Crystal; Symmetry; Functional; net magnetic moment [μB per formula unit]
CuGeSiO5; Pnnm; r2SCAN+U+rVV10; 0.00
barium chromate(V); C2; r2SCAN+U+rVV10; 2.00